RbZnVCl6 (rubidium zinc vanadium chloride) (space group C2) by r²SCAN+U+rVV10 -> ΔHf -1.62 eV per atom
Ge3SeS2 (space group P2_1/m), N_S, 2e site (0.95, 0.25, 0.61) by HSE -> (−/0) thermodynamic transition level above the valence band edge 0.02 eV, (−/0) thermodynamic transition level below the conduction band edge 0.88 eV